DFT results

Crystal; Symmetry; Theory; Cohesive energy including spin-orbit coupling [eV/atom]
Rb2Pt(H2O2)(CN)4; C2/c, monoclinic; r²SCAN; 4.79
Ir3Ca5O12; P-62m, hexagonal; r²SCAN; 5.36
C3H10Cl2N2Pt; Pbcm, orthorhombic; r2SCAN+rVV10; 3.93